DFT results

Task: estimate the LAK result for AgIr2Sc3 [P4/mmm].
Answer: conventional cell volume (Z = 1) 111.2 Å³

Task: estimate the LDA result for Mo4V3Ta [Pmmm].
Answer: cell volume V 114.8 Å³, number of atoms in the cell 8 and volume per atom 14.35 Å³

Task: estimate the r2SCAN+rVV10 result for beta-TeI.
Answer: unit-cell volume 633.6 Å³ and number of atoms in the cell 16

Task: estimate the HSE06 result for Ta4SrO11 [P6_322].
Answer: conventional cell volume (32 atoms) 417.6 Å³ and volume per atom 13.05 Å³

Task: estimate the vdW-DF3-opt2 result for Mo3Nb2Ta [P4/mmm].
Answer: unit cell volume (Z = 1) 99.01 Å³

Task: estimate the SG4 result for A15 Nb3Ge.
Answer: unit-cell volume 133.0 Å³ and number of formula units Z 2

Task: estimate the BLYP result for BiSbTeSe2 [R3m] (remark: it relaxed far from the starting structure).
Answer: unit cell volume (hexagonal axes, 15 atoms) 738.4 Å³

Q: What does rev-vdW-DF2 give for Bi2Pb2Se5 [P-3m1]?
A: The unit-cell volume is 262.1 Å³ and the number of atoms in the cell is 9.

Task: estimate the PBE result for GeC [Cm].
Answer: unit cell volume (16 atoms) 204.9 Å³

Task: estimate the CHGNet 0.3.0 (machine-learned potential) result for Au [Fm-3m].
Answer: unit cell volume (4 atoms) 72.60 Å³

Task: estimate the r2SCAN result for HoPd5As [P4/mmm].
Answer: unit-cell volume (7 atoms) 117.1 Å³

Q: What does r2SCAN+rVV10 give for C15H12Br2N2O3 [Cc]?
A: The unit-cell volume is 1446 Å³ and the number of atoms in the cell is 136.